Experimentally, CuHgSBr (orthorhombic) has a density of 6.6 g/cm³ (298 K, calculated from X-ray cell). Within r²SCAN+rVV10, CuHgSBr (Pmma) is found to have an energy above the hull (EAH) of 26 meV atom⁻¹, a cohesion energy of 2.72 eV/atom, a D_calc of 6.65 g cm⁻³ and a spin-orbit-corrected formation energy per atom of -0.366 eV/atom.
RbCu2ZrCl8 (P-1) was studied in r²SCAN+U+rVV10, where its energy above the hull (EAH) equals 48 meV atom⁻¹ and its D_calc equals 3.08 g cm⁻³.
When GaTe (C2/m) is measured, the formation enthalpy is -78.8 kJ/mol, or -0.40835 eV/atom (298 K, calorimetry). When GaTe (monoclinic, C2/m) is measured, the density is 5.44 g/cm³. ε-gallium telluride was studied in r²SCAN+rVV10, where its energy above the hull (EAH) equals 0.0 meV atom⁻¹, its cohesion energy equals 3.18 eV/atom, its D_calc equals 5.40 g cm⁻³ and its spin-orbit-corrected formation energy per atom equals -0.405 eV/atom.
Experiment gives B6P (R-3m) a density of 2.6 g/cm³ (crystal or theoretical maximum density). Within r2SCAN, B6P (boron subphosphide) (R-3m) is found to have an energy above the hull (EAH) of 0.0 meV atom⁻¹, a cohesion energy of 6.12 eV/atom and a D_calc of 2.61 g cm⁻³.
RbTlPbF6 (P312) was studied in r2SCAN, where its energy above the hull (EAH) equals 69 meV atom⁻¹, its cohesion energy equals 3.61 eV/atom, its D_calc equals 5.32 g cm⁻³ and its spin-orbit-corrected formation energy per atom equals -2.338 eV/atom.
Experiment gives Ca3ZrSi2O9 (P21/c) a density of 3.48 g/cm³ (baghdadite, from X-ray cell). Within r2SCAN, Ca3ZrSi2O9 (P2_1/c) is found to have an energy above the hull (EAH) of 0.0 meV atom⁻¹, a cohesion energy of 6.52 eV/atom and a D_calc of 3.49 g cm⁻³.
Hg2IBr3 (Pmm2) was studied in r²SCAN+rVV10, where its energy above the hull (EAH) equals 38 meV atom⁻¹, its cohesion energy equals 1.68 eV/atom, its D_calc equals 6.20 g cm⁻³ and its spin-orbit-corrected formation energy per atom equals -0.452 eV/atom.
Within r2SCAN, K2(H6TeO6)(NO3)2·2H2O (P2_1/c) is found to have an energy above the hull (EAH) of 0.0 meV atom⁻¹, a cohesion energy of 3.69 eV/atom, a D_calc of 2.44 g cm⁻³ and a spin-orbit-corrected formation energy per atom of -1.041 eV/atom.
Within r2SCAN, Ra6ThO8 (Fm-3m) is found to have an energy above the hull (EAH) of 25 meV atom⁻¹, a cohesion energy of 5.34 eV/atom, a D_calc of 7.91 g cm⁻³ and a spin-orbit-corrected formation energy per atom of -2.851 eV/atom.
Within r²SCAN+rVV10, C8H10N2 (P21/c) is found to have an energy above the hull (EAH) of 176 meV atom⁻¹, a cohesion energy of 4.77 eV/atom and a D_calc of 1.31 g cm⁻³.
Within r2SCAN, rhombohedral PrZnPO (remark: 4f levels left out) is found to have an energy above the hull (EAH) of 0.0 meV atom⁻¹ and a D_calc of 5.80 g cm⁻³.
Within r2SCAN, Ba2ScGaO5 (Imma) is found to have an energy above the hull (EAH) of 11 meV atom⁻¹, a cohesion energy of 5.83 eV/atom and a D_calc of 5.67 g cm⁻³.